Calculated properties

According to r2SCAN+rVV10, AlBiS (space group C2/m) has a cell volume V (12 atoms) of 337.4 Å³ and a volume per atom of 28.12 Å³.

At the PBEsol level, TaSiC2 (space group R3m) shows a cell volume V (hexagonal axes) of 146.0 Å³ and a number of formula units Z of 3.

According to r2SCAN, Ni12TiSi3 (space group P4/mmm) has a cell volume V of 170.2 Å³ and a number of atoms in the cell of 16.

According to r2SCAN, Sc2Co2MnFeGe4 (space group C222) (remark: not the ground state) has a cell volume V of 308.9 Å³ and a number of atoms in the cell of 20.

According to PBEsol, Sn3Hf4 (space group P6/mmm) has a cell volume V of 150.0 Å³ and a number of atoms in the cell of 7.

At the r2SCAN+rVV10 level, Al4GeSiTe2 (space group I-4) shows a cell volume V of 421.8 Å³ and a number of formula units Z of 2.

According to r2SCAN, ScTi4S4 (space group Cm) has a cell volume V (Z = 2) of 313.7 Å³ and a volume per atom of 17.43 Å³.

According to HSE06, Pd2ZnAl (space group Fm-3m) has a cell volume V (16 atoms) of 226.8 Å³.

According to optB86b-vdW, TaHfSe (space group P4/nmm) has a cell volume V of 118.1 Å³ and a number of formula units Z of 2.

According to PET-OMat-S+D3(BJ) (machine-learned potential), Cd2Zn2Se2TeS (space group P1) has a cell volume V (8 atoms) of 207.6 Å³.

According to PBEsol, NiIrSi2 (space group Pmn2_1) has a cell volume V (Z = 2) of 105.0 Å³ and a volume per atom of 13.12 Å³.

According to AM05, IrGe (space group R-3m) has a cell volume V (hexagonal axes, Z = 6) of 198.0 Å³ and a volume per atom of 16.50 Å³.

According to rigid-ion Morse (force field), SnZrFeLiO6 (space group R3) (remark: not the ground state) has a cell volume V (hexagonal axes, 30 atoms) of 337.4 Å³.

According to r2SCAN+rVV10, copper zinc silicon sulfide (space group P2_1/m) has a cell volume V (Z = 2) of 293.4 Å³.

According to rVV10, Ga3AlTeSe2S (space group Pm) has a cell volume V of 213.5 Å³, a number of formula units Z of 1 and a volume per atom of 26.69 Å³.

According to r2SCAN, IrLi2AgH6 (space group P-3m1) has a cell volume V (10 atoms) of 106.4 Å³.

At the r2SCAN level, Mg2ThSi2 (space group P-3m1) shows a cell volume V (5 atoms) of 118.7 Å³.

According to HSE03, SnY4PTe2 (space group Imma) has a cell volume V (Z = 4) of 892.8 Å³.

At the r2SCANh level, In7ScSi8O28 (space group C2) shows a cell volume V (88 atoms) of 1042 Å³.

At the r2SCAN level, SnCd2PbSe4 (space group Pmm2) shows a cell volume V of 206.4 Å³, a number of atoms in the cell of 8 and a volume per atom of 25.80 Å³.

At the r2SCAN level, GaScO3 (space group P6_3cm) shows a cell volume V of 328.8 Å³ and a number of atoms in the cell of 30.

At the SevenNet-0 (machine-learned potential) level, AgPtO2 (space group P2/m) shows a cell volume V of 114.4 Å³ and a number of formula units Z of 2.

At the WC level, Zr2SrBaO6 (space group Cmmm) shows a cell volume V of 285.5 Å³ and a number of formula units Z of 2.

According to PBEsol, Rb4SeS5 (space group Cm) has a cell volume V of 589.0 Å³ and a number of formula units Z of 2.

According to MACE-MPA-0 (machine-learned potential), Cu5Pt (space group P2/m) has a cell volume V of 76.58 Å³ and a number of formula units Z of 1.

At the r2SCAN level, cubic Laves phase Mg2Th shows a cell volume V of 626.6 Å³ and a number of formula units Z of 8.

According to PET-OMat-S (machine-learned potential), ZnCd4Se5 (space group I-4m2) has a cell volume V of 571.3 Å³ and a number of atoms in the cell of 20.

According to rev-vdW-DF2, Pb2S3 (space group R-3m) has a cell volume V (hexagonal axes, 15 atoms) of 376.5 Å³.

According to r2SCAN+U, Fe6LaCaBa4O16 (space group P1) has a cell volume V of 386.1 Å³, a number of atoms in the cell of 28 and a volume per atom of 13.79 Å³.

At the PBEsol level, MnNaF4 (space group Cmmm) shows a cell volume V (12 atoms) of 154.1 Å³.

At the rVV10 level, C4H4TlI3N2 (space group P-1) shows a cell volume V (Z = 2) of 565.5 Å³.

According to PET-MAD-S 1.6 (machine-learned potential), GaBPAs (space group R3m) has a cell volume V (hexagonal axes) of 201.9 Å³ and a number of atoms in the cell of 12.